First-principles data

Q: What does r2SCAN give for BeZnSi2P4 (I-4) (at 300 K)?
A: The frequency at 50% cumulative lattice thermal conductivity for 100 nm grains is 103 1/cm and the frequency at 90% cumulative lattice thermal conductivity for 100 nm grains is 246 1/cm.

Q: What does r2SCAN give for TaSnSb (Fddd)?
A: The maximum ρλ over the transport axes is 37.3 ×10⁻¹⁶ Ω m².

Q: What does r²SCAN+rVV10 give for Ir(001) on Li2SiO3(100) (lithium metasilicate structure) (remark: this method failed a lab check: a work of adhesion's change between two substrates)?
A: The work of separation is 0.79 J/m2, the adhesion work (no more than twice the surface energy of the metal) is 0.79 J/m2 and the contact angle θ is 141 degrees.

Task: estimate the r²SCAN+SOC result for ordered CuInSe0.5S1.5 (C2) (remark: The undoped crystal's own electrons and holes change the coefficient by 10 μV/K or more up to 10¹⁹ per cm³ at 600 K and up to 10²⁰ at 900 K, and the second set's often at heavier doping and lower temperature too. Those values, of which some even have their sign reversed, hang on the gap, and on giving electrons and holes the same relaxation time. r2SCAN usually makes a gap too narrow. HSE06 gives these bands a gap of 1.09 eV).
Answer: intrinsic S at 300 K -375 μV/K, intrinsic S at 600 K -176 μV/K and intrinsic S at 900 K -119 μV/K